Computed values

SrRhCuGe2 [I-4m2] / r2SCAN meta-GGA / elastic stiffness C11 150 GPa / elastic stiffness C12 42.8 GPa / elastic stiffness C13 61.8 GPa / elastic stiffness C33 98.2 GPa / elastic stiffness C44 50.0 GPa / elastic stiffness C66 26.6 GPa
orthorhombic MgCo₅Zn₇ [No. 44] / r2SCAN meta-GGA / elastic stiffness C44 17.2 GPa / elastic stiffness C55 34.5 GPa / elastic stiffness C66 47.3 GPa
monoclinic Zr₃TaMn₈ [No. 8] / r2SCAN meta-GGA / elastic stiffness C44 86.5 GPa / elastic stiffness C55 74.5 GPa / elastic stiffness C66 83.0 GPa / elastic stiffness C15 7.2 GPa / elastic stiffness C25 -3.8 GPa / elastic stiffness C35 8.3 GPa
monoclinic Na₂TiOS₂ [No. 14] / r2SCAN meta-GGA / elastic stiffness C46 -2.5 GPa